Simulation summary

Calculations on KZn4(BO3)3 (P2/c, no. 13) (300 K) with r²SCAN yield an upper cut-off frequency enclosing 50% of the integrated spectral thermal conductivity κ(ω) for 100 nm grains of 49 1/cm and an upper cut-off frequency enclosing 90% of the integrated spectral thermal conductivity κ(ω) for 100 nm grains of 175 1/cm.

With r2SCAN+rVV10, we obtain for Mg4Te3S (Pmn2_1, no. 31) (300 K) an upper cut-off frequency enclosing 50% of the integrated spectral thermal conductivity κ(ω) for 100 nm grains of 44 1/cm and an upper cut-off frequency enclosing 90% of the integrated spectral thermal conductivity κ(ω) for 100 nm grains of 80 1/cm.